Calculations on Na2(OH)I (space group P21/m) with r²SCAN yield an abs(CQ) for H of 0.308 MHz, a highest H NQR frequency of 0.232 MHz, an EFG tensor eigenvalue Vzz for I of -13.3 ×10²¹ V/m², an EFG asymmetry parameter η at the I site of 0.12, an abs(CQ) for I of 222 MHz and a highest I NQR frequency of 66.3 MHz.

With r²SCAN, we obtain for Ti5B2Te (space group I4/mcm) a modulus of rigidity of 85.8 GPa, an E of 215 GPa, a Poisson's ratio of 0.25, a crystal density of 5.61 g/cc and a bulk modulus (K) of 145 GPa.

With r²SCAN+rVV10 shifted to the HSE06 gap, we obtain for UTe2I2 (space group C2/m) a zero-frequency electronic refractive index of 2.68, an electronic dielectric constant of 7.19, a n(589 nm) of 2.81, a long-wavelength Δn of 0.360, an optical birefringence at 589 nm of 0.978 and a threshold energy for direct absorption of 1 per micrometer of 1.59 eV.

Calculations on YbPdAl2 (space group Cmcm) with r²SCAN yield a 3p orbital population per Al atom (occupied states) of 2.1 and an occupied Al 3p band centre relative to EF of -2.87 eV.